DFT results

SevenNet-l3i5 (machine-learned potential) gives orthorhombic SrH$_2$F$_4$ (Fddd) a conventional cell volume (Z = 8) of 720.6 Å³. r2SCAN gives trigonal GaIn$_2$SbAs$_2$ (P3m1) a conventional cell volume (12 atoms) of 344.4 Å³. PBEsol gives tetragonal Bi$_2$TmS$_4$Br (P4/mmm) a conventional cell volume of 201.7 Å³, a number of atoms in the cell of 8 and a volume per atom of 25.21 Å³. r2SCAN predicts that rhombohedral NbZr$_4$C$_3$N$_2$ (R$\bar{3}$m) has a conventional cell volume (hexagonal axes, Z = 3) of 369.1 Å³.